Computed values

wolframite-type GaTaO4 (P2/c), Ti on Ta's site by r²SCAN with HSE06 band edges (remark: further charges may be stable) -> emission linewidth at 300 K for electron capture by the 0 charge state 0.70 eV
α-strontium phosphate (R$\bar{3}$m), Y$_{Sr}$ center, 3a position with (x, y, z) = (0, 0, 0) by r²SCAN with HSE06 band edges -> PL FWHM (300 K, hole capture, initial charge -1) 1.03 eV